Calculated properties

1. IrSbTe (space group P2₁3): r2SCAN unit cell volume (12 atoms) 268.1 Å³, volume per atom 22.34 Å³
2. NaCl-type gallium arsenide: MACE-MPA-0 (machine-learned potential) volume of the conventional unit cell 151.6 Å³, number of atoms in the cell 8
3. CaO₁₂Pu₄ (space group C2/m): r2SCAN+U cell volume V 549.8 Å³, number of atoms in the cell 34
4. PdPt₃ (space group Cmmm): EAM (force field) unit-cell volume (Z = 2) 119.2 Å³